Compound & Space group & Case & Functional & Remark & Result \\
\hline
cadmium zinc oxide CdZn$_3$O$_4$ & Pmn2$_1$, No. 31 & oxygen vacancy (VO), under growth conditions most conducive to the defect, on the 2a site at (0, 0.8, 0.13) & r2SCAN with HSE06 band edges & further charges may be stable & E$_f$(q = +2, E$_F$ = E$_{VBM}$) -1.75 eV; E$_f$(q = +1, E$_F$ = E$_{VBM}$) -0.22 eV; E$_f$(q = 0, E$_F$ = E$_{VBM}$) 1.02 eV \\
SnGeO$_4$ & I4$_1$md, No. 109 & germanium self-interstitial (Ge$_\text{i}$), in the growth environment that most promotes this defect & r2SCAN with HSE06 band edges & further charges may be stable & E$_f$(q = +4, E$_F$ = E$_{VBM}$) -6.12 eV; E$_f$(q = +3, E$_F$ = E$_{VBM}$) -3.83 eV; E$_f$(q = +2, E$_F$ = E$_{VBM}$) -2.14 eV; E$_f$(q = +1, E$_F$ = E$_{VBM}$) 0.86 eV; E$_f$(q = 0, E$_F$ = E$_{VBM}$) 3.90 eV \\
delafossite silver gallate & R$\bar{3}$m, No. 166 & gallium on the silver site (GaAg), host decomposition products as atomic reservoirs & r2SCAN with HSE06 band edges & further charges may be stable & E$_f$(q = +2, E$_F$ = E$_{VBM}$) 1.61 eV; E$_f$(q = +1, E$_F$ = E$_{VBM}$) 2.49 eV; E$_f$(q = 0, E$_F$ = E$_{VBM}$) 3.61 eV \\
lithium niobium chloride LiNb$_6$Cl$_{19}$ & Pmma, No. 51 & chlorine vacancy (VCl), 2f position, fractional coordinates 0.25, 0.5, 0.58, optimal growth conditions for forming this defect & r2SCAN+rVV10 with HSE06 band edges & further charges may be stable & E$_f$(q = +1, E$_F$ = E$_{VBM}$) 1.12 eV; E$_f$(q = 0, E$_F$ = E$_{VBM}$) 2.07 eV \\
rhombohedral LaGaO3 & R-3c & F on O's site, in the growth that favours it most & r2SCAN with HSE06 band edges & - & E$_f$(q = +1, E$_F$ = E$_{VBM}$) -2.55 eV; E$_f$(q = -1, E$_F$ = E$_{VBM}$) 7.98 eV \\
Ag2InGaO4 & P-3m1 & In on Ag's site, in equilibrium with the phases into which the crystal would decompose & r2SCAN with HSE06 band edges & further charges may be stable & E$_f$(q = +2, E$_F$ = E$_{VBM}$) 1.07 eV; E$_f$(q = +1, E$_F$ = E$_{VBM}$) 1.97 eV; E$_f$(q = 0, E$_F$ = E$_{VBM}$) 3.23 eV \\
In$_3$AsSe$_6$ & P$\bar{1}$, No. 2 & tin dopant on an arsenic site (SnAs), in the growth environment that most promotes this defect & r2SCAN+rVV10 with HSE06 band edges & - & E$_f$(q = +1, E$_F$ = E$_{VBM}$) -0.25 eV; E$_f$(q = 0, E$_F$ = E$_{VBM}$) 0.52 eV; E$_f$(q = -1, E$_F$ = E$_{VBM}$) 1.30 eV \\
indium gallium nitride InGa$_2$N$_3$ & Cmc2$_1$, No. 36 & nitrogen on the indium site (NIn), host decomposition products as atomic reservoirs & r2SCAN with HSE06 band edges & - & E$_f$(q = +1, E$_F$ = E$_{VBM}$) 6.16 eV; E$_f$(q = 0, E$_F$ = E$_{VBM}$) 6.46 eV; E$_f$(q = -1, E$_F$ = E$_{VBM}$) 9.03 eV \\